First-principles data

At the r2SCAN level, Ho2ZnSb4 (space group P-4m2) shows a coherence length ξ of the defect-free superconductor calculated with the r2SCAN functional of 3322 nm, a London magnetic penetration depth of the defect-free crystal from r2SCAN of 49 nm, a λep⟨(ħω)²⟩ with the r²SCAN functional of 65 meV² and a logarithmic average phonon frequency ω_log in r2SCAN of 9.9 meV.